Computed values

Calculations on Rb2BaCd2S4 (space group C2/m) with HSE06 yield a unit-cell volume of 565.4 Å³, a number of formula units Z of 2 and a volume per atom of 31.41 Å³.

With r2SCAN, we obtain for Cs$_{2}$Hf$_{2}$O$_{5}$ (space group C2/m) a unit-cell volume (18 atoms) of 365.8 Å³.

With r2SCAN+rVV10, we obtain for TiSnF$_{8}$ (space group C2) a unit cell volume of 261.8 Å³, a number of formula units Z of 2 and a volume per atom of 13.09 Å³.

With r2SCAN, we obtain for Ag$_{2}$HgBr$_{4}$ (space group Fmm2) a unit cell volume (28 atoms) of 898.4 Å³ and a volume per atom of 32.09 Å³.

With r2SCAN, we obtain for Tl2MnSiS4 (space group I-42m) a conventional cell volume (16 atoms) of 384.6 Å³.

Calculations on Na$_{4}$Sr$_{2}$O(PO$_{4}$)$_{2}$ (space group I4/m) with r2SCAN yield a unit cell volume (Z = 2) of 446.8 Å³.

With r2SCAN+SOC, we obtain for MgTiPtIr (space group F-43m) a cell volume (Z = 4) of 241.4 Å³ and a volume per atom of 15.09 Å³.

With AM05, we obtain for Sr$_{2}$Pd$_{3}$ (space group Immm) a unit cell volume (10 atoms) of 228.4 Å³.

With r2SCAN+U, we obtain for BiCo(PO$_{4}$)$_{2}$ (space group P-3m1) a cell volume V (Z = 1) of 148.4 Å³.

Calculations on Ba$_{3}$P$_{3}$O$_{10}$Cl (space group Pca2$_{1}$) with BLYP yield a volume of the unit cell (Z = 4) of 1227 Å³.

With PET-MAD-S 1.6 (machine-learned potential), we obtain for YGa$_{2}$AlN$_{4}$ (space group P-42m) a cell volume V of 101.3 Å³ and a number of atoms in the cell of 8.

With HSE06, we obtain for Cd2HgMgTe4 (space group P1) a conventional cell volume (8 atoms) of 279.4 Å³ and a volume per atom of 34.92 Å³.